Computed values

Formula	Symmetry	Method	Result
Li3As	Pm-3n	MACE-MPA-0 (machine-learned potential)	conventional cell volume (Z = 2) 117.5 Å³
LiCoSiO4	Imma, No. 74	r²SCAN+U	conventional cell volume (28 atoms) 240.5 Å³
ScCuS2	P-42_1m, No. 113	r²SCAN	volume of the conventional unit cell 141.7 Å³; number of formula units Z 2
Mg4SeTe3	Pmm2, No. 25	GGA-PBEsol	unit cell volume 251.4 Å³; number of atoms in the cell 8
SrNiCu4	P-6m2, No. 187	GAM	unit cell volume 100.5 Å³; number of formula units Z 1
CoPt2NiAl4	Cmmm, No. 65	r²SCAN	unit cell volume 207.0 Å³; number of formula units Z 2; volume per atom 12.94 Å³
CsInBiH	P3m1, No. 156	SG4	cell volume 129.3 Å³; number of formula units Z 1
Ag3TaS4	P-43m, No. 215	r²SCAN	unit-cell volume (Z = 1) 225.1 Å³
C15b Laves phase CaMgNi4	-	GGA-PBE	volume of the conventional unit cell (24 atoms) 345.6 Å³
Li	Im-3m	optB86b-vdW	volume of the unit cell (2 atoms) 40.78 Å³
ferroelectric LiTaO3	R3c	PET-MAD-S 1.6 (machine-learned potential)	cell volume V (hexagonal axes, Z = 6) 314.2 Å³
Ti2SnO	Cmmm, No. 65	GGA-PBEsol	cell volume (Z = 2) 122.6 Å³; volume per atom 15.33 Å³
NaBi3O4Br2	Cmcm, No. 63	r²SCAN	unit cell volume 788.4 Å³; number of formula units Z 4; volume per atom 19.71 Å³
HfNbCN	P3m1, No. 156	GGA-PBE	unit-cell volume (Z = 1) 46.18 Å³
AlGaN2	P3m1, No. 156	GGA-PBEsol	volume of the conventional unit cell (4 atoms) 43.68 Å³
YNiGa	Pnma	r²SCAN+rVV10	volume of the unit cell (Z = 4) 211.3 Å³; volume per atom 17.61 Å³
YNiIr2Si2	Imma, No. 74	r²SCAN	volume of the conventional unit cell 363.1 Å³; number of atoms in the cell 24
Sc8PdCu2	C2/m, No. 12	r²SCAN	volume of the conventional unit cell 453.0 Å³; number of atoms in the cell 22
TiZrCN	R3m, No. 160	LAK	unit cell volume (hexagonal axes, Z = 3) 137.8 Å³
Co4InSe4	Cmmm, No. 65	r²SCAN	cell volume V (Z = 2) 395.8 Å³
YRh2	Fd-3m	PBE+D3	unit cell volume (Z = 8) 416.2 Å³
D022-TiGa3	-	GGA-PBEsol	cell volume V (Z = 2) 122.9 Å³
Ba7SrNi8F32	P1, No. 1	r²SCAN+U	conventional cell volume 693.6 Å³; number of formula units Z 1
LiAgO2	C2/c, No. 15	r²SCAN+D4	conventional cell volume (16 atoms) 182.3 Å³
Pt5Ag3	Cmmm, No. 65	GGA-PBEsol	unit-cell volume (Z = 2) 247.9 Å³; volume per atom 15.50 Å³
WMoO6	P4/mmm, No. 123	GGA-PBE	conventional cell volume 111.6 Å³; number of formula units Z 1
Re2N	P6_3/mmc, No. 194	HSEsol	cell volume V (6 atoms) 66.43 Å³
Fe5Rh2Pd3	P4/mmm	GGA-PBE	cell volume (10 atoms) 136.7 Å³
wurtzite germanium carbide	P6_3mc, No. 186	PBE+D3(BJ)	cell volume V 48.70 Å³; number of formula units Z 2; volume per atom 12.17 Å³
Co3IrGeSi3	R3, No. 146	r²SCAN	volume of the unit cell (hexagonal axes, 24 atoms) 279.1 Å³; volume per atom 11.63 Å³
ScRhIr2	P4/mmm	r²SCAN	cell volume 59.82 Å³; number of atoms in the cell 4; volume per atom 14.96 Å³
Sn4SSe3	Pmm2, No. 25	rev-vdW-DF2	volume of the conventional unit cell 214.6 Å³; number of atoms in the cell 8; volume per atom 26.83 Å³